Calculations on tetragonal Pd$_2$Ti$_5$ in I4/mmm, tetragonal with DFT-r2SCAN yield a D$_{calc}$ of 6.551 g/cm3, a mean nearest-neighbour (NN) spacing of 2.693 Å, an a-axis length of 3.341 Å, a unit-cell edge length c of 20.53 Å and a Ti-site bond distance averaged over the first neighbor shell of 2.944 Å.
With DFT-r2SCAN, we obtain for orthorhombic VW$_3$CN in Imm2, orthorhombic a D$_{calc}$ of 14.80 g/cm3, a mean nearest-neighbour (NN) spacing of 2.071 Å, an a-axis length of 4.216 Å, a lattice constant b of 4.250 Å, a unit-cell edge length c of 7.869 Å and an avg. NN distance at the W site (3 neighbors) of 2.113 Å.
Calculations on monoclinic CuCdSr$_4$P$_2$As$_2$ in Pm, monoclinic with DFT-r2SCAN yield a D$_{calc}$ of 4.331 g/cm3, a mean nearest-neighbour (NN) spacing of 2.634 Å, an a-axis length of 7.656 Å, a lattice constant b of 4.230 Å, a unit-cell edge length c of 9.373 Å and a conventional-cell β of 111.2 deg.
With r2SCAN+rVV10, we obtain for a-As$_{22}$Sb$_{30}$Te$_{17}$Se$_{31}$ (remark: a learned potential made the glass) a material density of 5.274 g/cm3, an E of 19.267 GPa, a mean coordination number (MCN) of 2.630, a mean bond length of 2.663 Å and a formation energy of -0.040 eV per atom.
With DFT-r2SCAN, we obtain for Co$_{89}$B$_{11}$ metallic glass (remark: a learned potential made the glass) a material density of 8.647 g/cm3, a mean coordination number (MCN) of 12.315, a mean bond length of 2.438 Å and a formation energy of 0.080 eV per atom.
With r2SCAN+rVV10, we obtain for amorphous 42.9Al$_2$O$_3$·49.6SiO$_2$·7.5Y$_2$O$_3$ (remark: a learned potential made the glass) a material density of 3.07 g/cm3.
Calculations on amorphous 71SiO$_2$·29B$_2$O$_3$ with r2SCAN+rVV10 (remark: a learned potential made the glass) yield a material density of 2.093 g/cm3, an E of 42.308 GPa, a ⟨CN_cation⟩ of 3.547, a mean bond length of 1.523 Å and a formation energy of -2.779 eV per atom.
With DFT-r2SCAN, we obtain for orthorhombic TiY$_2$O$_5$ a D$_{calc}$ of 4.92 g/cm3 and a crystal binding energy relative to isolated atoms of 7.10 eV per atom.
As measured, LiMnO2 (Pmmn) has a density of 4.2 g/cm³ (orthorhombic). With r2SCAN+U, we obtain for LiMnO2 in Pmmn a D$_{calc}$ of 4.23 g/cm3 and a formation energy with respect to competing phases of 10 meV atom⁻¹.
Calculations on cubic Ba$_2$Ge in Fm-3m, cubic with DFT-r2SCAN yield a D$_{calc}$ of 4.47 g/cm3, a formation energy with respect to competing phases of 37 meV atom⁻¹ and a crystal binding energy relative to isolated atoms of 3.25 eV per atom.
With DFT-r2SCAN, we obtain for hexagonal Rh$_3$Fe in P-6m2, hexagonal a D$_{calc}$ of 11.24 g/cm3, a formation energy with respect to competing phases of 111 meV atom⁻¹, a crystal binding energy relative to isolated atoms of 5.26 eV per atom and an electronic density of states at the Fermi level N(E$_F$) of 1.19 per eV per atom.
With DFT-r2SCAN, we obtain for orthorhombic Pt$_2$CoFe in Cmmm, orthorhombic a D$_{calc}$ of 15.3 g/cm3.
With r2SCAN+rVV10, we obtain for a-Hf$_{0.9}$Al$_{0.05}$La$_{0.05}$O$_{0.78}$N$_{0.78}$ (remark: a learned potential made the glass) a material density of 9.61 g/cm3.
Calculations on trigonal VNbGeC in P-3m1, trigonal with DFT-r2SCAN yield a D$_{calc}$ of 7.25 g/cm3, a formation energy with respect to competing phases of 41 meV atom⁻¹, a crystal binding energy relative to isolated atoms of 6.18 eV per atom and an electronic density of states at the Fermi level N(E$_F$) of 0.50 per eV per atom.
Calculations on a-Si$_{0.55}$Ta$_{0.45}$O$_{1.674}$N$_{0.367}$ with a learned potential yield a mass density ρ$_m$ of 4.654 g/cm3, an atomic number density of 66.179 atoms/nm³ and a ⟨CN_cation⟩ of 4.497.
Calculations on AgRhF6 in Fm-3m with DFT-r2SCAN yield a D$_{calc}$ of 3.68 g/cm3.
Calculations on tetragonal Pt$_3$V$_2$ in I4/mmm, tetragonal with DFT-r2SCAN yield a D$_{calc}$ of 15.99 g/cm3, a mean nearest-neighbour (NN) spacing of 2.655 Å, an a-axis length of 2.710 Å, a unit-cell edge length c of 19.42 Å and an avg. NN distance at the Pt site (12 neighbors) of 2.746 Å.
With r2SCAN+rVV10, we obtain for a-Si$_{0.36}$Mg$_{0.25}$La$_{0.24}$Al$_{0.15}$O$_{1.376}$N$_{0.12}$ (remark: a learned potential made the glass) a material density of 3.925 g/cm3, an E of 94.127 GPa, a ⟨CN_cation⟩ of 4.962, a mean bond length of 2.050 Å and a formation energy of -3.064 eV per atom.
In the lab, Cu2MnSnS4 (I-42m) shows a density of 4.343 g/cm³ (tetragonal, X-ray density). With DFT-r2SCAN, we obtain for stannite Cu2MnSnS4 in I-42m a D$_{calc}$ of 4.38 g/cm3, a formation energy with respect to competing phases of 8 meV atom⁻¹ and a crystal binding energy relative to isolated atoms of 3.85 eV per atom.
Calculations on tetragonal Ga$_3$CoHoGe in I4mm, tetragonal with r2SCAN+rVV10 yield a D$_{calc}$ of 8.32 g/cm3, a formation energy with respect to competing phases of 14 meV atom⁻¹ and an electronic density of states at the Fermi level N(E$_F$) of 0.24 per eV per atom.
With DFT-r2SCAN, we obtain for trigonal AlGa$_2$Ni$_2$ in P-3m1, trigonal a D$_{calc}$ of 6.98 g/cm3, a formation energy with respect to competing phases of -7 meV atom⁻¹, a crystal binding energy relative to isolated atoms of 4.22 eV per atom and an electronic density of states at the Fermi level N(E$_F$) of 0.25 per eV per atom.
With DFT-r2SCAN, we obtain for monoclinic Al$_3$Hg$_3$Sb$_3$SO$_2$ in Cm, monoclinic a D$_{calc}$ of 5.696 g/cm3, a mean nearest-neighbour (NN) spacing of 2.153 Å, an a-axis length of 7.586 Å, a lattice constant b of 13.01 Å, a unit-cell edge length c of 6.819 Å and a conventional-cell β of 105.5 deg.
Experiment gives Ni3S2 (R32) a density of 5.87 g/cm³ (hexagonal, 298 K) and a cohesive energy of 4.3 eV per atom. With DFT-r2SCAN, we obtain for rhombohedral Ni$_3$S$_2$ a D$_{calc}$ of 6.07 g/cm3, a formation energy with respect to competing phases of -37 meV atom⁻¹, a crystal binding energy relative to isolated atoms of 4.38 eV per atom and an electronic density of states at the Fermi level N(E$_F$) of 0.41 per eV per atom.
Calculations on trigonal YPbIO$_6$ in P-31c, trigonal with r2SCAN+rVV10 yield a D$_{calc}$ of 6.30 g/cm3, a formation energy with respect to competing phases of 56 meV atom⁻¹ and a crystal binding energy relative to isolated atoms of 4.50 eV per atom.